PET-OMat-S (machine-learned potential) run on CaNi5 (No. 191), neutral vacant calcium site (Va(Ca)), 36-atom cell, Ni-rich finished: formation energy = 2.81 eV
r2SCAN run on Zn2GeSiP4 (No. 82), neutral vacant germanium site (Va(Ge)), Ge-rich (remark: ends as P on Ge's site beside a vacancy of P) finished: change of net moment = 0.0 μB
r2SCAN run on CaZrMn4Si4 (No. 123) finished: mean Bader charge (Ca) = 1.35 e, mean Bader charge (Zr) = 1.62 e, mean Bader charge (Mn) = 0.15 e, mean Bader charge (Si) = -0.89 e
r2SCAN run on CaZn(SO4)2 (C2/m) finished: elastic constant (C44) = 51.9 GPa, elastic constant (C55) = 37.0 GPa, elastic constant (C66) = 27.6 GPa, elastic constant (C15) = -15.4 GPa, elastic constant (C25) = 2.1 GPa, elastic constant (C35) = 3.5 GPa
SCAN0 run on TlGaSSe (No. 186), +2.4% uniaxial strain along [11-20] finished: calculated smallest direct gap = 1.577 eV
HSE06 run on NbCo3, slab model of the (0001) surface, about 14 Å thick finished: calculated band gap = 0.00 eV
r2SCAN run on Y6AlSi2 (No. 71) finished: elastic constant (C11) = 112 GPa, elastic constant (C12) = 40.9 GPa, elastic constant (C13) = 39.0 GPa, elastic constant (C23) = 44.3 GPa, elastic constant (C33) = 102 GPa
r2SCAN+U, Reuss's bound at 300 K run on brownmillerite Ca2Fe2O5 finished: bulk modulus = 132 GPa